## InAl3As3Bi (Amm2, #38)
hybrid DFT (HSE06) results
effective mass of electrons: 0.09 m_0

## Zr2FePdBi2 (I-42d), electrons
HSE06 + SOC results
maximum power factor per unit relaxation time (PF/τ) for Seebeck magnitudes ≥ 100 μV/K at 300 K: 6.4 ×10¹⁰ W/(m K² s)

## Bi2CoRuO8 (Cmmm, #65)
r²SCAN+U results
average vibrational frequency of the bismuth atoms: 141 1/cm
average vibrational frequency of the cobalt atoms: 204 1/cm
average vibrational frequency of the ruthenium atoms: 246 1/cm
average vibrational frequency of the oxygen atoms: 397 1/cm

## C13H10ClNO2 (P-1, #2)
r²SCAN+rVV10 results
average volume per atom: 9.9 Å3/atom

## Po2Bi2S, ultrathin sheet, two layers, turned 180°, Po over Po
PET-MAD-S 1.6+D3(BJ) (machine-learned potential) results
adhesion energy between the two layers: 0.201 J/m²

## MgRhF6 (C2/m, #12)
r²SCAN+rVV10 results
E_f: -2.49 eV per atom

## TaNbSe (P4/nmm, #129)
r²SCAN+rVV10 results
5d-projected local density of states at the Fermi level per eV per tantalum atom: 0.47
4d-projected local density of states at the Fermi level per eV per niobium atom: 0.97
4p-projected local density of states at the Fermi level per eV per selenium atom: 0.16

## CaF2(111) [Fm-3m]/AgCl(111) [Fm-3m]
r²SCAN+rVV10 results
separation work: 0.447 J/m²
minimum atom–atom distance between film and substrate: 2.41 Å
interface dipole: -0.233 eV

## CsPaSb2 (R-3m, #166)
r²SCAN+rVV10 results
theoretical bandgap energy: 0.97 eV

## Ba4GdPt3O12 (C2/m, #12)
DFT (r2SCAN) results
magnitude of the Gd spin magnetic moment with spin-orbit coupling: 6.78 μB
total spin magnetic moment with spin-orbit coupling: 6.33 μB per formula unit

## AgAl (Amm2, #38)
DFT (LDA) results
DOS near E_F (about ±0.2 eV): 0.246 states/eV per atom

## 2H-SnS2 (P-3m1), Fe on Sn's site
r²SCAN+rVV10 with HSE06 band edges results
remark: further charges may be stable
number of unpaired spins in charge state +4: 2
number of unpaired spins in charge state 0: 2
number of unpaired spins in charge state -1: 1

## BaSrSn2Bi (Imm2, #44)
r²SCAN+rVV10 results
CIELAB lightness: 71
a*: -2
b* value: 3
C* value in CIELAB color space: 3

## WCoRu3 (Cm, #8), -0.5% uniaxial strain along [001]
DFT (r2SCAN) results
lattice constant a: 8.393 Å
unit-cell edge length b: 3.774 Å
lattice constant c: 5.929 Å
mass per unit volume: 13.54 g cm⁻³
⟨d_NN⟩: 2.594 Å
shortest W–X distance (X in the first shell): 2.591 Å

## RbCuC2 (P4/mmm)
DFT (r2SCAN) results
hole effective mass in the ab plane: 5.3 m_0
effective mass of holes in the c direction: 0.43 m_0

## R-3c Al6Ge5(11-20) on R-3m YOF(0001)
r²SCAN+rVV10 results
separation work: 0.48 J/m²
minimum atom–atom distance between film and substrate: 1.85 Å
interface dipole: 1.59 eV

## Cd4TeSe3 (Pmm2, #25), Te antisite on the Cd site (Te_Cd), site 1a at 0 0 0
r²SCAN+rVV10 with HSE06 band edges results
number of unpaired spins in charge state +2: 0.00
number of unpaired spins in charge state +1: 1
number of unpaired spins in charge state 0: 0.00

## NaCaSiO3(OH) (P2_1, #4), (10-1) surface
G0W0@r²SCAN, with the vacuum from r²SCAN results
surface EA (G0W0): -0.13 eV
E_vac − E_VBM (G0W0, lowest-energy surface): 7.68 eV

## BaScIrO6 (P312)
hybrid DFT (HSE06) results
magnitude of the largest Ir magnetic moment within atomic spheres: 0.77 μB
magnitude of the largest O magnetic moment within atomic spheres: 0.21 μB

## Ba4O(O2)3 (C2/m, #12), (001) surface
DFT (r2SCAN) results
surface ionisation energy: 4.34 eV

## NaGeNbO5 (P2_1/c, #14)
r²SCAN+rVV10 results
magnetic moment per atom: 0.00 μB/atom

## Dy2W3O12 (C2/c)
DFT (r2SCAN) results
phonon free energy F_ph(50 K): 71 meV/atom
phonon free energy F_ph(100 K): 69 meV/atom
phonon free energy F_ph(200 K): 58 meV/atom
phonon free energy F_ph(298 K): 40 meV/atom
phonon free energy F_ph(600 K): -51 meV/atom
phonon free energy F_ph(1000 K): -226 meV/atom

## Ti2VMo2 (R-3m, #166), Hf on the Ti site (Hf_Ti), 1 in 14
PET-OMat-S (machine-learned potential) results
substitution energy E_sub: 0.41 eV

## TiZnAl6 (P4/mmm)
DFT (r2SCAN) results
reflectivity (450 nm): 70 %
reflectivity (550 nm): 71 %
reflectivity (633 nm): 69 %
reflectivity (650 nm): 69 %

## monolayer GeSe on W(111)
r²SCAN+rVV10 results
remark: the sheet didn't stay whole
unrelaxed W_sep: 4.40 J/m²
WF of the contact: 4.21 eV

## FeP4 (C2221), electrons
r²SCAN + SOC results
remark: The undoped crystal's own electrons and holes change the coefficient by 10 μV/K or more up to 10¹⁸ per cm³ at 900 K, and the second set's often at heavier doping and lower temperature too. Those values hang on the gap, and on giving electrons and holes the same relaxation time. r2SCAN usually makes a gap too narrow. HSE06 gives these bands a gap of 1.81 eV
Seebeck coefficient at 600 K and a carrier concentration of 1e+18 cm⁻³: -694 μV/K
Seebeck coefficient at 600 K and a carrier concentration of 1e+19 cm⁻³: -497 μV/K
Seebeck coefficient at 600 K and a carrier concentration of 1e+20 cm⁻³: -308 μV/K
Seebeck coefficient at 600 K and a carrier concentration of 1e+21 cm⁻³: -148 μV/K

## TbPdSb2 (P4/nmm, #129)
DFT (r2SCAN) results
remark: 4f moments left out
magnetic moment per atom: 0.00 μB/atom

## Mg2Ga2S3Te2 (P-3m1, #164)
rev-vdW-DF2 results
average volume per atom: 24.1 Å3/atom

## Sr2SnS4 (Cmmm, #65)
r²SCAN+rVV10 shifted to the HSE06 gap results
refractive index n (λ → ∞): 2.20
clamped-ion dielectric permittivity ε(∞): 4.83
refractive index at 589 nm: 2.39
long-wavelength Δn: 0.098
optical birefringence at 589 nm: 0.063
direct absorption onset at α = 1 μm⁻¹: 2.15 eV

## KZnSb (P63/mmc), at 300 K
r²SCAN+rVV10 results
cubic force at classical thermal amplitudes (% of harmonic): 22
Γ_4ph as a percentage of Γ_total for heat-carrying phonons: 17
percent of lattice heat conduction due to interband phonon tunneling: 2

## CsCl-type CsH (Pm-3m), (110) surface, 7.9 Å film
hybrid DFT (HSE06) results
surface ionisation energy: 3.41 eV

## KBa2V2F11 (C2/m, #12)
r²SCAN+U results
average volume per atom: 16.8 Å3/atom